With DFT-r2SCAN, we obtain for V₂CoPtH [P4/mmm] a plasma frequency of 4.46 eV, a rms Fermi velocity of 4.23 ×10⁵ m/s, a resistivity times mean free path of 11.0 ×10⁻¹⁶ Ω m², a lowest plasma frequency of 4.05 eV, a highest plasma frequency of 4.65 eV and a resistivity times mean free path along best axis of 9.86 ×10⁻¹⁶ Ω m².

Calculations on nitrogen replacing oxygen in Tb₂Ti₂O₅S₂ [I4/mmm] (8g site at (0, 0.5, 0.1)) with r2SCAN with HSE06 band edges (remark: further charges may be stable; 4f levels left out) yield a transition level above valence band (0/-1) of 0.10 eV and a transition level below conduction band (0/-1) of 1.80 eV.

Calculations on Fe6NiPt12 [R-3] with DFT-r2SCAN yield a field gradient Vzz (Fe) of -0.78 ×10²¹ V/m², a field gradient's asymmetry (Fe) of 0.95 and a field gradient's asymmetry (Ni) of 0.00.

In the lab, TiN (Fm-3m) shows a Poisson's ratio of 0.25, a longitudinal speed of sound of 9.4 km/s (Brillouin scattering), a transverse speed of sound of 5.72 km/s (Brillouin scattering) and a Debye temperature of 636 K (rock-salt (B1)). Calculations on TiN with DFT (LDA) yield a highest zone-centre vibration of the computed cell of 580.5 cm⁻¹, a Poisson's ratio (Hill average) of 0.224, a longitudinal speed of sound in a polycrystal of 10.38 km/s, a transverse speed of sound in a polycrystal of 6.191 km/s and an elastic Debye temperature of 977.0 K.

With DFT-HSE06, we obtain for MgCd₂Te₃ [Cmc2₁] a calculated band gap of 2.20 eV.

Calculations on V₆CrFe₅ [Immm] with DFT-r2SCAN yield a plasma frequency of 3.51 eV, a rms Fermi velocity of 3.05 ×10⁵ m/s, a resistivity times mean free path of 13.2 ×10⁻¹⁶ Ω m², a lowest plasma frequency of 3.25 eV, a highest plasma frequency of 3.79 eV and a resistivity times mean free path along best axis of 11.5 ×10⁻¹⁶ Ω m².

Calculations on AlB₄N₅ [I4̄m2] (biaxially strained by -1.5% in the (001) plane) with DFT-r2SCAN yield a lowest optical phonon at the zone centre (negative if imaginary) of 252.2 cm⁻¹, a mean electronic relative permittivity of 4.526, a long-wavelength refractive index (mean over directions) of 2.127 and a birefringence (extraordinary less ordinary index) of 0.026.

Calculations on an antimony-on-palladium antisite in CuPdSbS₃ [P2₁2₁2₁] (growth conditions most conducive to defect formation) with r2SCAN with HSE06 band edges (remark: further charges may be stable) yield a formation energy with Fermi level at valence band top (charge +1) of 0.34 eV, a formation energy with Fermi level at valence band top (charge 0) of 1.18 eV and a formation energy with Fermi level at valence band top (charge -1) of 1.96 eV.